C14H8Cu2N14 [P21/c] by r2SCAN+rVV10 → net spin moment 0.00 μ_B/atom
Rb2Se2 [P-62m] by DFT (r2SCAN) → net spin moment 0.00 μ_B/atom
GaNiBi2O6 [R3] by r2SCAN+U → net spin moment 0.00 μ_B/atom
FeMnCaGe2 [I-4m2] by DFT (r2SCAN) → net spin moment 0.00 μ_B/atom
Co3TeO8 [R-3m] by r2SCAN+U → net spin moment 0.08 μ_B/atom
KSrBi2 [P4/mmm] by r2SCAN+rVV10 → net spin moment 0.00 μ_B/atom
Co7Al [Fm-3m] by PBEsol+SOC → net spin moment 1.26 μ_B/atom
HNiOCl (010) surface [R3m], 8.1-Å-thick slab by HISS → net spin moment 0.50 μ_B/atom
Ir8Fe [I4/mmm] by MVS → net spin moment 0.17 μ_B/atom
Ti2Co2Ga10H [I4mm] by DFT (r2SCAN) → net spin moment 0.00 μ_B/atom
ZrCu2Cs2S4 [C222] by r2SCAN+rVV10 → net spin moment 0.00 μ_B/atom
RhSc3C4 [Immm] by DFT (r2SCAN) → net spin moment 0.00 μ_B/atom
PdHf2O6 [P-31c] by DFT (r2SCAN) → net spin moment 0.00 μ_B/atom
In3YO6 [Ia-3] by DFT (r2SCAN) → net spin moment 0.00 μ_B/atom
Pd8Fe [I4/mmm], FM spin arrangement by DFT (r2SCAN) → net spin moment 0.69 μ_B/atom
AuCuZr [I4mm] by DFT (r2SCAN) → net spin moment 0.00 μ_B/atom